Q: What does r²SCAN+U give for monoclinic sodium cobalt oxide (Na₂CoO₃) [C2/m]?
A: The unit-cell volume is 241.2 Å³ and the number of atoms in the cell is 24.

Task: estimate the PBEsol result for orthorhombic zirconium phosphide (Zr₃P) [Pnma].
Answer: unit-cell volume (16 atoms) 307.4 Å³

Task: estimate the r²SCAN result for tetragonal technetium silicide (Tc₄Si₇) [P4̄c2].
Answer: unit-cell volume (Z = 4) 594.0 Å³ and volume per atom 13.50 Å³

Q: What does HSE06 give for monoclinic Al₂B₂NAs₃ [Cm]?
A: The unit-cell volume (16 atoms) is 258.5 Å³.

Q: What does MACE-MPA-0 (machine-learned potential) give for orthorhombic Ti₃Al (trititanium aluminide) [Fmmm]?
A: The unit-cell volume is 267.9 Å³, the number of formula units Z is 4 and the volume per atom is 16.75 Å³.

Task: estimate the HSE06 result for orthorhombic nickel titanium oxide (NiTi₂O₅) [Cmcm].
Answer: unit-cell volume (32 atoms) 358.7 Å³

Task: estimate the r²SCAN result for hexagonal hafnium palladium carbide (Hf₄PdC₃) [P6₃/mmc].
Answer: unit-cell volume 225.1 Å³ and number of atoms in the cell 16

Q: What does PBEsol give for tetragonal intermetallic Ca₃Sc₅Al₄ [P4/mmm]?
A: The unit-cell volume is 286.1 Å³ and the number of atoms in the cell is 12.